{"compound": "KMnO4", "space_group": "I41/a", "method": "r2SCAN+U", "unit cell volume [Å³]": 379.0, "number of atoms in the cell": 24}
{"compound": "V2Te2I", "space_group": "P3m1, #156", "method": "r2SCAN+rVV10", "unit cell volume [Å³]": 138.6, "number of atoms in the cell": 5, "volume per atom [Å³]": 27.71}
{"compound": "HgAgTlTe2", "space_group": "Pnma, #62", "method": "r²SCAN", "unit cell volume [Å³]": 617.8, "number of formula units Z": 4}
{"compound": "In4BiSb3S4", "space_group": "P1", "method": "r2SCAN+rVV10", "unit cell volume [Å³]": 355.0, "number of formula units Z": 1}
{"compound": "ordered CdS0.4Se0.6", "space_group": "R3m, #160", "method": "Stillinger-Weber (force field)", "unit cell volume (hexagonal axes) [Å³]": 795.5, "number of atoms in the cell": 30}
{"compound": "MnCo2NiAg4O8", "space_group": "P312, #149", "method": "r2SCAN+U", "unit cell volume [Å³]": 542.9, "number of formula units Z": 3}
{"compound": "In3Nb5", "space_group": "Cmmm, #65", "method": "PET-OMAD-S (machine-learned potential)", "unit cell volume [Å³]": 298.4, "number of formula units Z": 2}
{"compound": "Sn3Ni2Cu4Sb3", "space_group": "R32, #155", "method": "PBEsol", "unit cell volume (hexagonal axes) [Å³]": 643.3, "number of atoms in the cell": 36, "volume per atom [Å³]": 17.87}
{"compound": "Ta2BaP2", "space_group": "I4/mmm, #139", "method": "AM05", "unit cell volume [Å³]": 213.0, "number of atoms in the cell": 10}
{"compound": "HfOBr2", "space_group": "P63/mmc, #194", "method": "r2SCAN+rVV10", "unit cell volume [Å³]": 163.7, "number of atoms in the cell": 8}
{"compound": "AlRe4V3", "space_group": "I4/mmm, #139", "method": "r²SCAN", "unit cell volume [Å³]": 221.6, "number of formula units Z": 2}
{"compound": "AgAuCl6", "space_group": "P312, #149", "method": "SevenNet-0 (machine-learned potential)", "unit cell volume [Å³]": 203.8, "number of formula units Z": 1}
{"compound": "Mo2Te3Se", "space_group": "P3m1, #156", "method": "rev-vdW-DF2", "unit cell volume [Å³]": 144.4, "number of formula units Z": 1}
{"compound": "cesium bromide", "space_group": "P63/mmc, #194", "method": "mBEEF", "unit cell volume (Z = 2) [Å³]": 200.9, "volume per atom [Å³]": 50.21}
{"compound": "Al2Pd7Sr3", "space_group": "R-3m, #166", "method": "r²SCAN", "unit cell volume (hexagonal axes) [Å³]": 702.0, "number of formula units Z": 3}
{"compound": "CoPd", "space_group": "Pmmn", "method": "MEAM (force field)", "remark": "doubtful: it relaxed to a cell whose proportions differ from the given one's by over 8%", "unit cell volume [Å³]": 52.18, "number of atoms in the cell": 4}